{"compound": "monoclinic Na2CuF4 (10-2)", "space_group": "P21/c", "system": "terminated by Na over F", "method": "DFT (r2SCAN)", "average surface stress (f_xx + f_yy)/2 (positive in tension) [N/m]": 0.4}
{"compound": "rhombohedral hexalithium uranate", "space_group": "R-3m", "method": "HISS+SOC", "calculated energy band gap [eV]": 4.7}
{"compound": "orthorhombic MnFeO3", "space_group": "Ibca", "method": "hybrid DFT (HSE06)", "calculated energy band gap [eV]": 2.6}
{"compound": "rhombohedral Cu3NbSe3S", "space_group": "R3m", "method": "DFT (r2SCAN)", "mean longitudinal optical phonon energy [meV]": 37}